Crystal	Symmetry	Functional	Result
Ti5Si	R32	DFT-LDA	unit-cell volume (hexagonal axes, Z = 3) 274.0 Å³; volume per atom 15.22 Å³
chalcopyrite zinc germanium arsenide	I$\bar{4}$2d	DFT (PBEsol)	unit-cell volume 358.9 Å³; number of formula units Z 4
MgZn2Te3	Imm2	r²SCAN+D3(BJ)	unit-cell volume (Z = 2) 356.6 Å³; volume per atom 29.72 Å³
Ca$_{2}$Zn$_{4}$B$_{4}$ON	Cmmm	BEEF-vdW	unit-cell volume (24 atoms) 304.2 Å³; volume per atom 12.67 Å³